Calculated properties

Q: What does r2SCAN+U shifted to the HSE06 gap give for MoBaAsO6 (P312, trigonal)?
A: The no(589 nm) is 2.20 and the refractive index at 589 nm for light polarized along c is 2.03.

Q: What does DFT-r2SCAN give for InY3N (P6_3/mmc, hexagonal)?
A: The ħω_p is 1.38 eV, the root-mean-square Fermi velocity is 2.43 ×10⁵ m/s, the product of resistivity and mean free path is 66.4 ×10⁻¹⁶ Ω m², the plasma frequency along the direction where it is lowest is 1.26 eV, the maximum plasma frequency is 1.59 eV and the best-axis ρλ is 56.4 ×10⁻¹⁶ Ω m².

Task: estimate the DFT-r2SCAN result for a (100) slab of FeAg3F8 (P1, triclinic) (outermost layer F, subsurface 3 F, from the bulk band edges).
Answer: surface ionization energy 8.14 eV

Q: What does DFT-HSE06 give for Co2LiO4 (C2/c, monoclinic)?
A: The largest unsigned sphere-projected magnetic moment among cobalt sites is 1.03 μB.